FePt3O8 (P63mc), at a temperature of 600 K by r²SCAN => median speed (heat carriers along the best direction) 2.4 km/s, median lifetime (heat carriers along the best direction) 14 ps
Ta2Te3 (C2/m), at a temperature of 600 K by r²SCAN+rVV10 => median speed (heat carriers along the best direction) 1.7 km/s, median lifetime (heat carriers along the best direction) 9.7 ps
rubidium metavanadate (Pbcm), at a temperature of 300 K by r²SCAN => median speed (heat carriers along the worst direction) 1.4 km/s
Cs2Al2O(AsO4)2 (P-1), at 300 K by r²SCAN => median speed (heat carriers) 1.9 km/s, median lifetime (heat carriers) 3.1 ps
Cs2AlP3O10 (P21/c), at 300 K by r²SCAN => median speed (heat carriers along the best direction) 1.4 km/s, median lifetime (heat carriers along the best direction) 3.6 ps
Cu2NiSnO4 (P2/m), at a temperature of 300 K by r²SCAN+U => median speed (heat carriers along the worst direction) 2.2 km/s, median lifetime (heat carriers along the worst direction) 40 ps
α-zinc molybdenum oxide, at a temperature of 300 K by r²SCAN => median speed (heat carriers) 2.2 km/s
Sc2GeBr2 (R-3m), at 600 K by r²SCAN+rVV10 => median speed (heat carriers along the worst direction) 1.2 km/s, median lifetime (heat carriers along the worst direction) 20 ps
Tb2OSeF2 (P63/m), at a temperature of 300 K by r²SCAN => median speed (heat carriers along the worst direction) 1.9 km/s, median lifetime (heat carriers along the worst direction) 26 ps
3R-gallium monoselenide, at a temperature of 600 K by r²SCAN+rVV10 => median speed (heat carriers along the worst direction) 1.3 km/s, median lifetime (heat carriers along the worst direction) 41 ps
Rh2(SeO3)3 (P63/m), at a temperature of 300 K by r²SCAN => median speed (heat carriers along the best direction) 2.5 km/s, median lifetime (heat carriers along the best direction) 31 ps
SrPd(SeO3)2 (C2/c), at a temperature of 600 K by r²SCAN => median speed (heat carriers along the best direction) 1.7 km/s, median lifetime (heat carriers along the best direction) 1.9 ps